Calculated properties

When TbVO4 (I41/amd) is calculated with r²SCAN, at 300 K with vibrations, the unit cell volume is 324.2 Å³, the number of formula units Z is 4 and the volume per atom is 13.51 Å³. When La2SeS (P4/mmm) is calculated with PET-OMat-S (machine-learned potential), the unit-cell volume is 107.6 Å³ and the number of atoms in the cell is 4. We ran r²SCAN on YMg2CBi (P4/mmm) and found that its unit-cell volume is 100.9 Å³, its number of atoms in the cell is 5 and its volume per atom is 20.17 Å³. We ran PBEsol on PbMg4SeTe4 (I4/mmm) and found that its conventional cell volume is 526.3 Å³ and its number of formula units Z is 2. When TbSnAs (P-6m2) is calculated with PBEsol, the unit cell volume (3 atoms) is 73.27 Å³ and the volume per atom is 24.42 Å³. When Ba3CoO6 (C2/m) is calculated with PBEsol, the unit-cell volume (Z = 2) is 307.1 Å³ and the volume per atom is 15.35 Å³. We ran PBEsol on Al6PAs5 (Pm) and found that its conventional cell volume is 269.9 Å³ and its number of formula units Z is 1. When VNiSi (P63/mmc) is calculated with PBEsol, the volume of the conventional unit cell (Z = 2) is 70.32 Å³. We ran r²SCAN+D3(BJ)-ATM on RbMgN3O6 (R3) and found that its conventional cell volume (hexagonal axes) is 409.4 Å³ and its number of atoms in the cell is 33. We ran r²SCAN on Ag2ZnSiTe4 (Pc) and found that its unit cell volume (Z = 2) is 478.2 Å³. When TaNb3Sb4 (C2) is calculated with PBEsol, the volume of the conventional unit cell is 331.3 Å³, the number of formula units Z is 2 and the volume per atom is 20.71 Å³. We ran r²SCAN on La3Pd8Zn3 (C2/m) and found that its volume of the conventional unit cell is 534.0 Å³ and its number of formula units Z is 2. We ran r²SCAN on MgAu2ZnAl (P3m1) and found that its volume of the unit cell is 89.84 Å³ and its number of formula units Z is 1. We ran optB88-vdW on Mg2Sc3Ag (P4/mmm) and found that its conventional cell volume is 130.0 Å³, its number of formula units Z is 1 and its volume per atom is 21.66 Å³. When Y3Au2Ag (P4/mmm) is calculated with r²SCAN+D3(BJ)+SOC, the unit-cell volume is 136.5 Å³, the number of formula units Z is 1 and the volume per atom is 22.75 Å³. We ran r²SCAN+rVV10 on ThN2H2 (P-3m1) and found that its cell volume V is 65.00 Å³, its number of atoms in the cell is 5 and its volume per atom is 13.00 Å³.